SevenNet-l3i5 (machine-learned potential) gives SrPb$_{3}$Zr$_{4}$Se$_{12}$ in Pm, no. 6 (remark: doubtful: the cell and its end members may not have kept one structure) a ΔE$_{mix}$ vs. Pnma SrZrSe$_{3}$ and Pnma PbZrSe$_{3}$ of 11.33 meV/atom.